* Zr$_{6}$N$_{7}$ (Cmcm): r2SCAN bulk modulus B 239 GPa